{"compound": "lutetium sesquitelluride (Lu2Te3)", "space_group": "Fddd, no. 70", "method": "self-consistent phonons (a learned potential corrected by r2SCAN+rVV10, on DFT's structure as the potential relaxed it when warm)", "onset temperature of phonon stability (SCPH, ML potential corrected to r²SCAN) [K]": 0.0, "static ω of the softest cell-doubling phonon (T = 600 K, SCPH, r²SCAN-corrected ML potential) [1/cm]": 21, "lowest static optical phonon frequency at Γ (SCPH, r²SCAN-corrected potential, 600 K) [1/cm]": 33, "minimum static SCPH frequency in the supercell at 600 K with a machine-learned potential corrected to r2SCAN [1/cm]": 21, "vibrational entropy at 600 K by SCPH in a potential corrected to r2SCAN [J/(mol K)]": 313.0, "SCPH lattice vibrational free energy at 600 K (r2SCAN-corrected machine-learned force field) [meV atom⁻¹]": -233.1}